| compound | symmetry | case | functional | remark | result |
|---|---|---|---|---|---|
| YBiP2O8 | #119 | point defect Mg_Y | r2SCAN with HSE06 band edges | further charges may be stable | zero-phonon line energy E_ZPL for capture of an electron by the defect with charge 0 5.37 eV; lattice reorganization energy λ (e⁻ capture, initial q = 0) 1.26 eV; mean phonon energy ħω for electron capture at q = 0 72 meV; lower bound on the HR factor for electron capture at charge 0 17.6; classical CC-diagram barrier to nonradiative electron trapping by a defect of charge 0 3.34 eV; peak emission energy Eem for electron capture at charge 0 (if radiative) 4.11 eV |
| Bi2CaO4 | #12 | point defect H_i | r2SCAN with HSE06 band edges | further charges may be stable | E_ZPL (hole capture, initial charge 0) 2.70 eV; lattice reorganization energy λ (h⁺ capture, initial q = 0) 1.06 eV; average vibrational quantum for hole capture by a center of charge 0 45 meV; Huang–Rhys factor S (lower bound, hole capture, q = 0) 23.7; ΔEb (classical, nonradiative hole capture, q = 0) 0.64 eV; emission peak energy for radiative hole capture in charge state 0 1.64 eV |
| ThSrRb2S4 | #10 | point defect V_Th | r2SCAN+rVV10 with HSE06 band edges | further charges may be stable | E_ZPL (hole capture, initial charge -1) 1.95 eV; lattice reorganization energy λ (h⁺ capture, initial q = -1) 1.56 eV; average vibrational quantum for hole capture by a center of charge -1 11 meV; Huang–Rhys factor S (lower bound, hole capture, q = -1) 145.6; ΔEb (classical, nonradiative hole capture, q = -1) 0.02 eV |
| Si2(CN2)N2 | Aea2 | interstitial N | r2SCAN with HSE06 band edges | - | E_ZPL (hole capture, initial charge -2) 3.43 eV; lattice reorganization energy λ (h⁺ capture, initial q = -2) 1.01 eV; emission peak energy for radiative hole capture in charge state -2 2.42 eV; emission FWHM at room temperature for hole capture in charge state -2 0.69 eV |